HSE06 hybrid DFT predicts that a native oxygen interstitial (O_{i}) in zircon-type scandium arsenate (I41/amd) has a transition level above valence band (0/-2) of 2.98 eV and a transition level below conduction band (0/-2) of 3.02 eV.